monoclinic HfO2 (P21/c), Lu_Hf–Sc_Hf center by PBE0 → binding energy (positive if they attract) (Lu_Hf(0) + Sc_Hf(0) → Lu_Hf–Sc_Hf(0)) 0.67 eV, binding energy (positive if they attract) (Lu_Hf(-1) + Sc_Hf(-1) → Lu_Hf–Sc_Hf(-2)) -0.17 eV